Calculated properties

Compound, Space group, System, Functional, Transition level above valence band (+1/0) [eV], Transition level below conduction band (+1/0) [eV]
InGa2Sb3, Cc, Sn on In's site, r2SCAN+rVV10 with HSE06 band edges, 0.64, 0.00